Q: What does r²SCAN+rVV10 give for C11H16Cl3N3OV in No. 4?
A: The mean electron mass is 44.00 m_e.

Task: estimate the r²SCAN result for Hf2MoPd in No. 123.
Answer: mean Bader basin volume (Hf) 14.6 Å³, mean Bader basin volume (Mo) 21.1 Å³ and mean Bader basin volume (Pd) 22.0 Å³

Q: What does HSE06+BSE give for Al2GaN2P in No. 4?
A: The refractive index at 589 nm with excitons is 2.719.

Task: estimate the r²SCAN result for Ga2IrMg8 in No. 12.
Answer: shear modulus 31.2 GPa, Young's modulus 78.4 GPa, Poisson ratio 0.26, density 4.10 g/cm³, hydrostatic bulk modulus 53.1 GPa and universal anisotropy index 0.98

Q: What does r²SCAN+rVV10 give for PtCoO2 (01-12)/barium zincate (01-12) (remark: this method failed a lab check: work of separation)?
A: The work of separation is 1.37 J/m².

Task: estimate the HSE06 result for EuF6GaLi in No. 163.
Answer: computed band gap 2.6 eV

Q: What does r²SCAN+rVV10 give for amorphous Sb20Te66Se14 (remark: a learned potential made the glass; this method failed its lab check; its conductivities tend to be low)?
A: The Allen-Feldman thermal conductivity (100 K) is 0.143 W/(m K), the Allen-Feldman thermal conductivity (150 K) is 0.149 W/(m K), the Allen-Feldman thermal conductivity (200 K) is 0.151 W/(m K), the Allen-Feldman thermal conductivity (250 K) is 0.152 W/(m K), the Allen-Feldman thermal conductivity (400 K) is 0.153 W/(m K) and the Allen-Feldman thermal conductivity (500 K) is 0.153 W/(m K).

Q: What does r²SCAN with HSE06 band edges give for the Ba3Ag/a-ZrO2 interface (remark: a learned potential made the glass; doubtful)?
A: The hole barrier is 4.40 eV.

Q: What does r²SCAN+D4 give for Mg6S5Se in No. 189?
A: The static permittivity is 13.

Q: What does HSE06 with r²SCAN's spin-orbit shift give for ZrSe2 on SnS2?
A: The computed lower sheet's gap is 2.457 eV and the computed upper sheet's gap is 1.075 eV.

Q: What does PBEsol give for Hg3MgSe3Te in No. 38?
A: The shear modulus (Hill average) is 13.43 GPa, the Young's modulus (Hill average) is 36.77 GPa, the Poisson's ratio (Hill average) is 0.369, the longitudinal speed of sound in a polycrystal is 3.061 km/s, the transverse speed of sound in a polycrystal is 1.393 km/s and the elastic Debye temperature is 150.9 K.

Task: estimate the r²SCAN+rVV10 result for Cl6ReTl2 in No. 225.
Answer: sizes of spin moments (with spin-orbit coupling, Re) 1.75 μB

Q: What does PET-MAD-S 1.6 (machine-learned potential) give for Sr4Te3 in R-3m (-1% uniaxial strain along [11-20])?
A: The lowest optical phonon at the zone centre (negative if imaginary) is 37.21 cm⁻¹.

Q: What does r²SCAN+rVV10 give for Ba2Bi2Sr in No. 36 (absolute temperature 600 K)?
A: The lattice thermal conductivity within one 100 nm grain (a) is 0.35 W/(m K), the lattice thermal conductivity within one 100 nm grain (b) is 0.26 W/(m K) and the lattice thermal conductivity within one 100 nm grain (c) is 0.28 W/(m K).

Task: estimate the r²SCAN+rVV10 result for Cs4La3ErS8 in R-3m.
Answer: electron mass (in the ab plane) 0.60 m_e and electron mass (along c) 0.67 m_e

Q: What does r²SCAN fit to orders give for FeZn in No. 123 (transition: Curie)?
A: The mean-field Curie temperature by the fit to orders is 2196 K, the Curie-Weiss temperature by the fit to orders is 2196 K, the magnon bandwidth by the fit to orders is 912 meV and the spin-wave stiffness by the fit to orders is 360 meV Å².

Task: estimate the r²SCAN result for MnNi2Rh in No. 123.
Answer: elastic constant (C11) 226 GPa, elastic constant (C12) 158 GPa, elastic constant (C13) 140 GPa, elastic constant (C33) 246 GPa, elastic constant (C44) 130 GPa and elastic constant (C66) 130 GPa

Task: estimate the r²SCAN result for HfTiSi4C6 in Cm.
Answer: density 4.887 g/cm³, mean distance to the nearest neighbour 1.920 Å, lattice constant a 5.531 Å, lattice constant b 9.726 Å, lattice constant c 5.520 Å and β of the conventional cell 110.0 °

Q: What does r²SCAN+rVV10 give for NaRbS2Zn in No. 15?
A: The field gradient Vzz (Rb) is 4.08 ×10²¹ V/m², the field gradient's asymmetry (Rb) is 0.29, the quadrupole coupling size (Rb) is 13.2 MHz, the highest NQR line (Rb) is 6.67 MHz, the field gradient Vzz (Na) is 1.06 ×10²¹ V/m² and the field gradient's asymmetry (Na) is 0.14.

Q: What does r²SCAN give for amorphous Sc0.7Zr0.3O1.65 on 4H-SiC (remark: a learned potential made the glass)?
A: The insulator density is 4.135 g/cm³ and the insulator's optical permittivity is 4.194.

Q: What does r²SCAN shifted to the HSE06 gap give for F6PdRh in No. 148?
A: The refractive index at 589 nm (across c) is 2.28 and the refractive index at 589 nm (along c) is 3.01.

Task: estimate the r²SCAN result for the (001) surface of ScCo2RuC in P4/mmm (ending in ScRu over Co2C).
Answer: work function 4.4 eV

Q: What does r²SCAN give for SrCa5Mg3 in P63/mcm?
A: The quadrupole coupling size (Mg) is 4.15 MHz and the highest NQR line (Mg) is 1.24 MHz.

Q: What does r²SCAN give for SrAl2Sn2 in I4/mmm?
A: The field gradient Vzz (Sr) is -1.07 ×10²¹ V/m², the field gradient's asymmetry (Sr) is 0.00, the quadrupole coupling size (Sr) is 7.88 MHz, the highest NQR line (Sr) is 1.31 MHz, the field gradient Vzz (Al) is -2.22 ×10²¹ V/m² and the field gradient's asymmetry (Al) is 0.00.